r²SCAN run on cubic NiPd₃In₄ (Im3̄m) finished: average linear thermal expansion coefficient at 300 K = 19.74 ppm/°C, Grüneisen coefficient at a temperature of 300 K = 3.319, Cp (300 K) = 208.16 J/(mol K), entropy at 298.15 K = 350.96 J/(mol K)
PBEsol+DMFT run on monoclinic Fe₄AlGaB₄ (C2/m) finished: Sommerfeld coefficient γ = 56.59 mJ/(mol K²)
r2SCAN+rVV10 run on monoclinic Na₂Ag₂PuTe₄ (C2/m) finished: energy above the ground-state hull = 18 meV/atom, E_coh = 3.30 eV per atom, density of states at the Fermi level = 0.30 per eV per atom, bare Sommerfeld coefficient = 6.48 mJ/(mol K²), ρ = 6.64 g/cm^3, DFT+SOC formation energy = -0.820 eV per atom
r²SCAN run on FeB-type hafnium monoboride (HfB) (Pnma) finished: isochoric heat capacity CV at T = 50 K = 7.6 J/(mol K), isochoric heat capacity CV at T = 100 K = 18.8 J/(mol K), isochoric heat capacity CV at T = 200 K = 31.6 J/(mol K), isochoric heat capacity CV at T = 298 K = 39.0 J/(mol K), isochoric heat capacity CV at T = 600 K = 46.6 J/(mol K), isochoric heat capacity CV at T = 1000 K = 48.6 J/(mol K)
r2SCAN+rVV10 run on Sr4Ir (Cmce) finished: energy above the ground-state hull = 32 meV/atom, E_coh = 3.20 eV per atom, density of states at the Fermi level = 0.56 per eV per atom, bare Sommerfeld coefficient = 6.55 mJ/(mol K²), ρ = 4.09 g/cm^3, DFT+SOC formation energy = -0.095 eV per atom
PBEsol+DMFT run on rhombohedral Mg₂Fe₃In (R3̄m) finished: Sommerfeld coefficient γ = 127.26 mJ/(mol K²)
PBEsol+DMFT run on tetragonal Sr₂CuO₄ (I4/mmm) finished: Sommerfeld coefficient γ = 2.023 mJ/(mol K²)
r2SCAN+rVV10 run on orthorhombic SrGaAs (Pnma) finished: vibrational entropy S_vib at T = 50 K = 14.4 J/(mol K), vibrational entropy S_vib at T = 100 K = 44.4 J/(mol K), vibrational entropy S_vib at T = 200 K = 88.2 J/(mol K), vibrational entropy S_vib at T = 298 K = 116.4 J/(mol K), vibrational entropy S_vib at T = 600 K = 167.7 J/(mol K), vibrational entropy S_vib at T = 1000 K = 205.8 J/(mol K)
r²SCAN run on orthorhombic FePtCu (Imm2) finished: energy above the ground-state hull = 24 meV/atom, E_coh = 4.96 eV per atom, density of states at the Fermi level = 0.48 per eV per atom, bare Sommerfeld coefficient = 3.42 mJ/(mol K²), ρ = 13.24 g/cm^3, DFT+SOC formation energy = -0.198 eV per atom
PBEsol+DMFT run on cubic TaNb₃Fe₄Co₄Ga₄ (P4̄3m) finished: Sommerfeld coefficient γ = 98.35 mJ/(mol K²)
r2SCAN+U run on ilmenite-type MnSnO3 (R-3) finished: vibrational entropy S_vib at T = 50 K = 5.5 J/(mol K), vibrational entropy S_vib at T = 100 K = 23.0 J/(mol K), vibrational entropy S_vib at T = 200 K = 63.5 J/(mol K), vibrational entropy S_vib at T = 298 K = 98.5 J/(mol K), vibrational entropy S_vib at T = 600 K = 174.5 J/(mol K), vibrational entropy S_vib at T = 1000 K = 235.5 J/(mol K)
r2SCAN+rVV10 run on tetragonal Sr₅TeSe₄ (I4/m) finished: isochoric heat capacity CV at T = 50 K = 113 J/(mol K), isochoric heat capacity CV at T = 100 K = 198 J/(mol K), isochoric heat capacity CV at T = 200 K = 235 J/(mol K), isochoric heat capacity CV at T = 298 K = 243 J/(mol K), isochoric heat capacity CV at T = 600 K = 248 J/(mol K), isochoric heat capacity CV at T = 1000 K = 249 J/(mol K)
PBEsol+DMFT run on tetragonal CuPdAs (P4/nmm), lattice fixed to that of RhPdAs finished: Sommerfeld coefficient γ = 3.303 mJ/(mol K²)
r²SCAN run on orthorhombic Ba₂Ga₃Ge (Pmm2) finished: energy above the ground-state hull = 6 meV/atom, E_coh = 3.38 eV per atom, density of states at the Fermi level = 0.45 per eV per atom, bare Sommerfeld coefficient = 6.30 mJ/(mol K²), ρ = 5.44 g/cm^3
PBEsol+DMFT run on tetragonal VAu (P4/mmm), +1.5% [001] uniaxial strain finished: Sommerfeld coefficient γ = 10.710 mJ/(mol K²)
r²SCAN run on monoclinic V₃Cr₂Ga₂ (C2/m) finished: energy above the ground-state hull = 77 meV/atom, E_coh = 3.94 eV per atom, density of states at the Fermi level = 0.64 per eV per atom, bare Sommerfeld coefficient = 10.50 mJ/(mol K²), ρ = 6.91 g/cm^3
r²SCAN run on Ca2Pd2Cd (Immm) finished: energy above the ground-state hull = 0.0 meV/atom, E_coh = 3.36 eV per atom, density of states at the Fermi level = 0.40 per eV per atom, bare Sommerfeld coefficient = 4.75 mJ/(mol K²), ρ = 5.95 g/cm^3
PBEsol+DMFT run on orthorhombic FeNi₇B₄ (Cmm2), shear strain of +4.5% between the [001] and [010] directions finished: Sommerfeld coefficient γ = 36.61 mJ/(mol K²)
r²SCAN run on Mn4FeAl5 (P4/mmm) finished: energy above the ground-state hull = 12 meV/atom, E_coh = 3.85 eV per atom, density of states at the Fermi level = 0.46 per eV per atom, bare Sommerfeld coefficient = 10.9 mJ/(mol K²), ρ = 4.99 g/cm^3
r²SCAN run on tetragonal CaCu₂Si₂ (P4/nmm) finished: energy above the ground-state hull = 61 meV/atom, E_coh = 4.21 eV per atom, density of states at the Fermi level = 0.33 per eV per atom, bare Sommerfeld coefficient = 3.90 mJ/(mol K²), ρ = 4.65 g/cm^3
r²SCAN run on tetragonal VWFe₂ (P4/mmm) finished: energy above the ground-state hull = 198 meV/atom, E_coh = 5.40 eV per atom, density of states at the Fermi level = 0.79 per eV per atom, bare Sommerfeld coefficient = 7.48 mJ/(mol K²), ρ = 10.95 g/cm^3, DFT+SOC formation energy = 0.096 eV per atom
r²SCAN run on orthorhombic CuNiS₂ (Pmn2₁) finished: energy above the ground-state hull = 15 meV/atom, E_coh = 3.99 eV per atom, density of states at the Fermi level = 0.37 per eV per atom, bare Sommerfeld coefficient = 3.44 mJ/(mol K²), ρ = 5.10 g/cm^3
r2SCAN+rVV10 run on monoclinic Ba₆AuN₃ (P2₁/m) finished: energy above the ground-state hull = 39 meV/atom, E_coh = 3.81 eV per atom, density of states at the Fermi level = 0.33 per eV per atom, bare Sommerfeld coefficient = 7.8 mJ/(mol K²), ρ = 5.62 g/cm^3, DFT+SOC formation energy = -0.645 eV per atom
r2SCAN+rVV10 run on monoclinic V₃MoSe₈ (Pm) finished: energy above the ground-state hull = 24 meV/atom, E_coh = 4.34 eV per atom, density of states at the Fermi level = 0.12 per eV per atom, bare Sommerfeld coefficient = 3.4 mJ/(mol K²), ρ = 5.97 g/cm^3
PBEsol+DMFT run on tetragonal iron digermanide (FeGe₂) (I4/mcm), +1% [100] uniaxial strain finished: Sommerfeld coefficient γ = 33.60 mJ/(mol K²)
r²SCAN run on rhombohedral AuZn₁₂Ga₆ (R3̄) finished: energy above the ground-state hull = 85 meV/atom, E_coh = 1.96 eV per atom, density of states at the Fermi level = 0.29 per eV per atom, bare Sommerfeld coefficient = 13.1 mJ/(mol K²), ρ = 7.19 g/cm^3, DFT+SOC formation energy = 0.045 eV per atom
r²SCAN run on Rh6CuGa5 (Cmmm) finished: energy above the ground-state hull = 0.0 meV/atom, E_coh = 4.90 eV per atom, density of states at the Fermi level = 0.24 per eV per atom, bare Sommerfeld coefficient = 6.8 mJ/(mol K²), ρ = 10.68 g/cm^3
r2SCAN, harmonic, at constant volume run on VSbO5 (C2/c) finished: r²SCAN-calculated harmonic lattice heat capacity Cv at 298 K = 124.6 J/(mol K)
r²SCAN run on orthorhombic SrYPt₂ (Pmn2₁) finished: energy above the ground-state hull = 7 meV/atom, E_coh = 5.44 eV per atom, density of states at the Fermi level = 0.37 per eV per atom, bare Sommerfeld coefficient = 3.52 mJ/(mol K²), ρ = 9.71 g/cm^3, DFT+SOC formation energy = -1.067 eV per atom
r2SCAN+rVV10, harmonic run on cubic Al₅Se₈ (F4̄3m) finished: first phonon band gap edge ratio from r2SCAN (upper/lower, 1 when there is no gap) = 1.06, r2SCAN ZPE = 34.6 meV/atom, lattice vibrational entropy (r2SCAN, T = 298 K) = 413 J/(mol K)
r2SCAN, quasi-harmonic to first order, at constant pressure, with the electrons' part, if any run on DyTaN2 (Pnma) finished: CP (r²SCAN, T = 300 K) = 80.4 J/(mol K)
r2SCAN+rVV10, harmonic, at constant volume run on cubic SrPtAs (P2₁3) finished: r²SCAN-calculated harmonic lattice heat capacity Cv at 298 K = 71.7 J/(mol K)